At the DFT (r2SCAN) level, tetragonal LaScSn (I4/mmm) shows a resistivity × MFP, worst axis of 79.6 ×10⁻¹⁶ Ω m² and a transport spin polarization of 71 %.
According to DFT (r2SCAN), orthorhombic ZrCu7Al5 (Imm2) has a Zr-4d N(E_F) per eV per Zr atom of 0.88, a Cu-3d N(E_F) per eV per Cu atom of 0.087 and an Al-3p N(E_F) per eV per Al atom of 0.23.